Calculations on Au6Ta7 in R-3m with r²SCAN yield a volume of the unit cell (hexagonal axes) of 694.4 Å³ and a number of atoms in the cell of 39.

With PET-OMat-S (machine-learned potential), we obtain for GaRuZr4 in P4/mcc a volume of the unit cell of 243.8 Å³, a number of formula units Z of 2 and a volume per atom of 20.32 Å³.

Calculations on NaCl-type cesium fluoride with WC yield a volume of the unit cell of 214.0 Å³, a number of atoms in the cell of 8 and a volume per atom of 26.76 Å³.

Calculations on farringtonite magnesium phosphate in P21/c with LAK yield a volume of the unit cell (Z = 2) of 315.1 Å³.

With RPBE, we obtain for barium manganese arsenide (BaMn2As2) in I4/mmm a volume of the unit cell of 235.8 Å³ and a number of atoms in the cell of 10.

With PBE+D3(BJ), we obtain for AlGaIn2Se6 in R3 a volume of the unit cell (hexagonal axes) of 702.5 Å³, a number of formula units Z of 3 and a volume per atom of 23.42 Å³.

Calculations on B2 MnNi in Pm-3m with MACE-MPA-0 (machine-learned potential) yield a volume of the unit cell of 25.26 Å³ and a number of atoms in the cell of 2.

Calculations on AlGaGe in Pnma with r²SCAN yield a volume of the unit cell of 238.9 Å³ and a number of formula units Z of 4.

With r²SCAN, we obtain for yttrium phosphide (YP) in Fm-3m a volume of the unit cell of 183.5 Å³ and a number of atoms in the cell of 8.

With r²SCAN, we obtain for N11Y6Zr6 in C2/m a volume of the unit cell of 638.5 Å³ and a number of atoms in the cell of 46.

With r²SCAN, we obtain for Ga3Os in P42/mnm a volume of the unit cell of 285.3 Å³ and a number of atoms in the cell of 16.

With PET-OMat-S (machine-learned potential), we obtain for LiO in P-62m a volume of the unit cell of 100.9 Å³ and a number of atoms in the cell of 12.

With PBEsol, we obtain for ordered Nb0.5Ta0.5N in P-3m1 a volume of the unit cell (4 atoms) of 42.48 Å³.

Calculations on θ-Al2O3 in C2/m with rigid-ion Morse (force field) yield a volume of the unit cell (Z = 4) of 178.7 Å³.

Calculations on C3N2Ti6 in C2/m with r²SCAN yield a volume of the unit cell of 237.9 Å³ and a number of atoms in the cell of 22.

With r²SCAN, we obtain for NbSiO4 in I41/amd a volume of the unit cell (24 atoms) of 256.3 Å³.

With rVV10, we obtain for GeSc2Se2Te2 in R3m a volume of the unit cell (hexagonal axes, 21 atoms) of 571.3 Å³.

Calculations on AgGaMg2SSe3 in Cm with HSE06 yield a volume of the unit cell (16 atoms) of 395.7 Å³.

With r²SCAN, we obtain for Cu7Pb in Fm-3m a volume of the unit cell of 424.0 Å³, a number of formula units Z of 4 and a volume per atom of 13.25 Å³.

With r²SCAN, we obtain for grossular (Al2Ca3O12Si3) a volume of the unit cell of 1662 Å³ and a number of formula units Z of 8.

With PBEsol, we obtain for AsBiHf3PRu3 in P-6 a volume of the unit cell of 150.4 Å³, a number of atoms in the cell of 9 and a volume per atom of 16.71 Å³.

With r2SCAN+D3(BJ), we obtain for niobium pentafluoride (NbF5) in P4/n a volume of the unit cell (Z = 2) of 158.8 Å³.

With MACE-MPA-0 (machine-learned potential), we obtain for Al4Co6Ir4NiPt in Fmmm a volume of the unit cell of 820.5 Å³, a number of formula units Z of 4 and a volume per atom of 12.82 Å³.

With r2SCANh, we obtain for As2BeSi in Pmc21 a volume of the unit cell (8 atoms) of 150.6 Å³.